Computed values

## Ba2In2O5 in Ima2
r²SCAN results
remark: no self-trapped carrier was found
electron self-trapping energy: 0.00 eV

## SbB3O6 in C2
r²SCAN results
electron self-trapping energy: 0.80 eV
depth of the self-trapped electron's level: 2.18 eV
self-trapping energy of an electron on a metal or metalloid: 0.80 eV